DFT results

r2SCAN+U run on Co3FeO16P4 [Pm] finished: incompressibility = 63 GPa
PET-OMat-S (machine-learned potential) run on Cu2MgSnTe4 [P-42m] finished: incompressibility = 42 GPa
PET-MAD-S 1.6 (machine-learned potential) run on AuCu2Y3 [P4/mmm] finished: incompressibility = 74 GPa
r2SCAN+rVV10 run on gallium germanium telluride [R-3m] finished: incompressibility = 33 GPa
DFT (r2SCAN) run on CoNi5 [P-6m2] finished: incompressibility = 218 GPa
DFT (r2SCAN) run on BeGe2N4Zn [I-4] finished: incompressibility = 197 GPa
DFT (r2SCAN) run on La3Al2Ge4 [C2/m] finished: incompressibility = 68 GPa
r2SCAN+U run on Ba3CrO9Zr2 [C2/m] finished: incompressibility = 165 GPa